Calculations on C4H6N7NaO2 in P21/c with r²SCAN+rVV10 yield a 46 component of the elastic stiffness tensor in Voigt notation of -0.3 GPa.